Calculated properties

When MgGa2SiN4 [I-42m] is calculated with r²SCAN, the electron-phonon contribution to the band gap temperature coefficient at 300 K (fixed lattice) is -0.41 meV/K, the electron-phonon zero-point renormalization of the band gap (fixed lattice) is -289 meV and the phonon-induced band gap shift at 300 K (fixed lattice, including zero-point motion) is -350 meV.